Simulation summary

1. KCuSe in Cmcm, no. 63: HSE12s calculated lowest direct band-gap energy E_dir 3.187 eV
2. MgCd4S5 in R3m: LDA calculated lowest direct band-gap energy E_dir 1.409 eV